At the r²SCAN level, CaScMg2Au4 in R-3m shows a magnesium electric field gradient (EFG) asymmetry parameter of 0.00, a Mg NQCC (absolute value) of 1.65 MHz and a highest nuclear quadrupole resonance frequency of magnesium of 0.494 MHz.
At the r2SCAN+rVV10 level, HfHg3Te2F6 in P-3m1, no. 164 shows a hafnium electric field gradient (EFG) asymmetry parameter of 0.00, a tellurium electric field gradient (Vzz) of -19.6 ×10²¹ V/m² and a tellurium electric field gradient (EFG) asymmetry parameter of 0.00.
According to r²SCAN, filled skutterudite Ru4BaSb12 has an antimony electric field gradient (EFG) asymmetry parameter of 0.58, a Sb NQCC (absolute value) of 238 MHz and a highest nuclear quadrupole resonance frequency of antimony of 67.4 MHz.
According to r²SCAN, AlIr3Hf2 in P63/mmc, no. 194 has a hafnium electric field gradient (EFG) asymmetry parameter of 0.00, an aluminum electric field gradient (Vzz) of -2.86 ×10²¹ V/m² and an aluminum electric field gradient (EFG) asymmetry parameter of 0.00.
According to r²SCAN, Zn2Pt3Ta in P4/mmm, no. 123 has a tantalum electric field gradient (EFG) asymmetry parameter of 0.00, a zinc electric field gradient (Vzz) of -1.12 ×10²¹ V/m² and a zinc electric field gradient (EFG) asymmetry parameter of 0.00.
At the r²SCAN level, Cd4Au2Ag in R-3m, no. 166 shows a silver electric field gradient (EFG) asymmetry parameter of 0.00.
At the r2SCAN+rVV10 level, Cs2LiAmI6 in Fm-3m shows an iodine electric field gradient (EFG) asymmetry parameter of 0.21, an I NQCC (absolute value) of 241 MHz and a highest nuclear quadrupole resonance frequency of iodine of 71.7 MHz.
According to r²SCAN, Mg4TlLi3F12 in Im-3, no. 204 has a magnesium electric field gradient (EFG) asymmetry parameter of 0.00, a Mg NQCC (absolute value) of 2.71 MHz, a highest nuclear quadrupole resonance frequency of magnesium of 0.812 MHz, a fluorine electric field gradient (Vzz) of 3.70 ×10²¹ V/m² and a fluorine electric field gradient (EFG) asymmetry parameter of 0.59.
At the r²SCAN level, PtNbTa in Fmm2, no. 42 shows a tantalum electric field gradient (EFG) asymmetry parameter of 0.90, a Ta NQCC (absolute value) of 294 MHz, a highest nuclear quadrupole resonance frequency of tantalum of 57.4 MHz, a niobium electric field gradient (Vzz) of -3.80 ×10²¹ V/m² and a niobium electric field gradient (EFG) asymmetry parameter of 0.64.
At the r²SCAN level, HfTiAuIn in P4mm shows a hafnium electric field gradient (EFG) asymmetry parameter of 0.00, a titanium electric field gradient (Vzz) of 1.91 ×10²¹ V/m² and a titanium electric field gradient (EFG) asymmetry parameter of 0.00.
At the r²SCAN level, OsZrNa2O6 in Fm-3m, no. 225 shows an oxygen electric field gradient (EFG) asymmetry parameter of 0.04, an O NQCC (absolute value) of 2.56 MHz and a highest nuclear quadrupole resonance frequency of oxygen of 0.767 MHz.
At the r2SCAN+rVV10 level, Mn2ZnTe4 in Fd-3m, no. 227 shows a tellurium electric field gradient (EFG) asymmetry parameter of 0.00.
According to r²SCAN, Ir2MnMo in P4/mmm, no. 123 has a molybdenum electric field gradient (EFG) asymmetry parameter of 0.00, a manganese electric field gradient (Vzz) of 1.57 ×10²¹ V/m² and a manganese electric field gradient (EFG) asymmetry parameter of 0.00.
According to r²SCAN, SnAu2La in P63/mmc, no. 194 has a lanthanum electric field gradient (EFG) asymmetry parameter of 0.00, a highest nuclear quadrupole resonance frequency of lanthanum of 0.613 MHz, a tin electric field gradient (Vzz) of -9.42 ×10²¹ V/m² and a tin electric field gradient (EFG) asymmetry parameter of 0.00.
At the r²SCAN level, Cu6Ag6Sb4SeS12 in I-43m, no. 217 shows a sulfur electric field gradient (EFG) asymmetry parameter of 0.07, a S NQCC (absolute value) of 17.5 MHz and a highest nuclear quadrupole resonance frequency of sulfur of 8.76 MHz.
According to r²SCAN, GaCu2BSe4 in I-4, no. 82 has a selenium electric field gradient (EFG) asymmetry parameter of 0.99.
According to r²SCAN, CuPtTa in P-6m2, no. 187 has a tantalum electric field gradient (EFG) asymmetry parameter of 0.00, a copper electric field gradient (Vzz) of 6.54 ×10²¹ V/m² and a copper electric field gradient (EFG) asymmetry parameter of 0.00.
At the r²SCAN level, Sc2SbP in R-3m, no. 166 shows a phosphorus electric field gradient (EFG) asymmetry parameter of 0.00.
At the r²SCAN level, Ba3Lu2OsO9 in P-3m1 shows a lutetium electric field gradient (EFG) asymmetry parameter of 0.00 and a Lu NQCC (absolute value) of 12.0 MHz.
At the r²SCAN level, CuPtPd2 in Cmmm, no. 65 shows a palladium electric field gradient (EFG) asymmetry parameter of 0.78, a copper electric field gradient (Vzz) of -1.14 ×10²¹ V/m² and a copper electric field gradient (EFG) asymmetry parameter of 0.62.
According to r²SCAN, TiCrGeC in P-3m1 has a germanium electric field gradient (EFG) asymmetry parameter of 0.00, a Ge NQCC (absolute value) of 93.7 MHz and a highest nuclear quadrupole resonance frequency of germanium of 15.6 MHz.
According to r²SCAN, U3PbCs4O12 in Im-3m, no. 229 has a uranium electric field gradient (EFG) asymmetry parameter of 0.00.
According to r²SCAN, Sn2Pt9Ta in P4/mmm, no. 123 has a tantalum electric field gradient (EFG) asymmetry parameter of 0.00, a tin electric field gradient (Vzz) of 1.44 ×10²¹ V/m² and a tin electric field gradient (EFG) asymmetry parameter of 0.00.
At the r²SCAN level, A-site-ordered perovskite calcium copper ruthenate shows a ruthenium electric field gradient (EFG) asymmetry parameter of 0.00, a Ru NQCC (absolute value) of 6.68 MHz, a highest nuclear quadrupole resonance frequency of ruthenium of 2.00 MHz, an oxygen electric field gradient (Vzz) of -8.64 ×10²¹ V/m², an oxygen electric field gradient (EFG) asymmetry parameter of 0.32 and an O NQCC (absolute value) of 5.35 MHz.
At the r2SCAN+rVV10 level, Al2LiKI8 in P-3, no. 147 shows an aluminum electric field gradient (EFG) asymmetry parameter of 0.00, an Al NQCC (absolute value) of 0.653 MHz and a highest nuclear quadrupole resonance frequency of aluminum of 0.196 MHz.
At the r2SCAN+rVV10 level, In3GaBi4 in P-43m shows a bismuth electric field gradient (EFG) asymmetry parameter of 0.00, a Bi NQCC (absolute value) of 364 MHz and a highest nuclear quadrupole resonance frequency of bismuth of 60.7 MHz.